According to DFT (r2SCAN), As$_2$Ni$_2$Y (P4/nmm, no. 129) has a mean atoms-in-molecules (AIM) charge on Y of 1.76 e, a mean atoms-in-molecules (AIM) charge on Ni of -0.22 e and a mean atoms-in-molecules (AIM) charge on As of -0.66 e.

According to r²SCAN+rVV10, P$_2$PoRb (P2$_1$/m, no. 11) has a mean atoms-in-molecules (AIM) charge on Rb of 0.77 e, a mean atoms-in-molecules (AIM) charge on P of -0.15 e and a mean atoms-in-molecules (AIM) charge on Po of -0.46 e.

At the DFT (r2SCAN) level, Cd$_2$Sr (Imma, no. 74) shows a mean atoms-in-molecules (AIM) charge on Sr of 1.34 e and a mean atoms-in-molecules (AIM) charge on Cd of -0.67 e.

According to DFT (r2SCAN), BCuO$_2$ (I$\bar{4}$2d, no. 122) has a mean atoms-in-molecules (AIM) charge on Cu of 0.69 e, a mean atoms-in-molecules (AIM) charge on B of 2.44 e and a mean atoms-in-molecules (AIM) charge on O of -1.57 e.

According to DFT (r2SCAN), Ca$_7$Ni$_4$Si$_{13}$ (P4/m, no. 83) has a mean atoms-in-molecules (AIM) charge on Ca of 1.32 e, a mean atoms-in-molecules (AIM) charge on Ni of -0.74 e and a mean atoms-in-molecules (AIM) charge on Si of -0.48 e.

At the DFT (r2SCAN) level, Ni$_8$PSc$_2$ (Amm2, no. 38) shows a mean atoms-in-molecules (AIM) charge on Sc of 1.67 e, a mean atoms-in-molecules (AIM) charge on Ni of -0.34 e and a mean atoms-in-molecules (AIM) charge on P of -0.66 e.

According to DFT (r2SCAN), C15 Cr$_2$Ti has a mean atoms-in-molecules (AIM) charge on Ti of 1.28 e and a mean atoms-in-molecules (AIM) charge on Cr of -0.64 e.

At the DFT (r2SCAN) level, La2IrAgAu (P4/nmm) shows a mean atoms-in-molecules (AIM) charge on La of 1.49 e, a mean atoms-in-molecules (AIM) charge on Ir of -1.70 e, a mean atoms-in-molecules (AIM) charge on Ag of -0.15 e and a mean atoms-in-molecules (AIM) charge on Au of -1.13 e.

According to r²SCAN+rVV10, Ta3NbSe2 (P4mm) has a mean atoms-in-molecules (AIM) charge on Ta of 0.40 e, a mean atoms-in-molecules (AIM) charge on Nb of 0.72 e and a mean atoms-in-molecules (AIM) charge on Se of -0.96 e.

At the DFT (r2SCAN) level, CoCu$_3$La$_2$ (Pmm2, no. 25) shows a mean atoms-in-molecules (AIM) charge on La of 1.39 e, a mean atoms-in-molecules (AIM) charge on Co of -0.70 e and a mean atoms-in-molecules (AIM) charge on Cu of -0.69 e.

At the DFT (r2SCAN) level, As$_4$Co$_6$Ni (P$\bar{6}$m2, no. 187) shows a mean atoms-in-molecules (AIM) charge on Co of 0.17 e, a mean atoms-in-molecules (AIM) charge on Ni of 0.34 e and a mean atoms-in-molecules (AIM) charge on As of -0.34 e.

At the DFT (r2SCAN) level, Ba$_2$Pd$_4$PtSb$_3$ (P$\bar{4}$m2, no. 115) shows a mean atoms-in-molecules (AIM) charge on Ba of 1.31 e, a mean atoms-in-molecules (AIM) charge on Pd of -0.50 e, a mean atoms-in-molecules (AIM) charge on Pt of -0.64 e and a mean atoms-in-molecules (AIM) charge on Sb of 0.01 e.